Calculated properties

r2SCAN gives Fe2Ni3 intermetallic (C2/m, no. 12) a relative volume change on filling with nitrogen of 26.0 %, an average binding energy per N atom in the voids of -0.30 eV, a number of N atoms inserted per formula unit of 2, a ΔE vs. competing phases (N-filled host) of 154 meV/atom and an abs(ΔV)/number of N atoms inserted of 7.21 Å^3.